DFT results

[HSE06 fit to orders] tetragonal perovskite potassium chromium trifluoride, transition: Néel: mean-field Néel temperature T_N from HSE06 energy mapping = 95 K, Curie-Weiss temperature from HSE06 energy mapping = 40 K, magnon band width W_mag (HSE06 fit to spin configurations) = 21 meV, magnon velocity from HSE06 energy mapping = 2.6 km/s [experiment: Curie-Weiss temperature = 2.7 K (magnetic susceptibility)]
[HSE06] zincblende gallium phosphide (space group F-43m), Ga self-interstitial (remark: further charges may be stable): PL FWHM (300 K, electron capture, initial charge +2) = 0.19 eV
[r2SCAN] RbK(BH4)2 (space group R-3m): vibrational contribution to the free energy at 50 K = 178 meV atom⁻¹, vibrational contribution to the free energy at 100 K = 176 meV atom⁻¹, vibrational contribution to the free energy at 200 K = 167 meV atom⁻¹, vibrational contribution to the free energy at 298 K = 154 meV atom⁻¹, vibrational contribution to the free energy at 600 K = 88 meV atom⁻¹, vibrational contribution to the free energy at 1000 K = -37 meV atom⁻¹
[PBEsol] CrIr(101) surface (space group P4/mmm), 6.4 Å film (remark: doubtful): N(E) within ~0.2 eV of EF = 1.195 states/eV per atom, spin polarization around the Fermi energy = -1.07 %, largest local magnetic moment (spin contribution) = 1.482 Bohr magnetons
[r²SCAN+rVV10] Cs3ScU2Te6 (space group C2/m): theoretical bandgap = 0.22 eV
[rVV10] C2H6Hg (space group P21/c), at 1.5 GPa: electron effective mass m* = 0.77 mₑ
[r²SCAN+rVV10] AlSbO4 (aluminum antimonate) (space group P2/c): formation energy = -2.38 eV/atom
[r2SCAN] Mg5AgIn (space group P4/mmm): reflectance at a wavelength of 450 nm = 82 %, reflectance at a wavelength of 550 nm = 82 %, reflectance at a wavelength of 633 nm = 83 %, reflectance at a wavelength of 650 nm = 83 %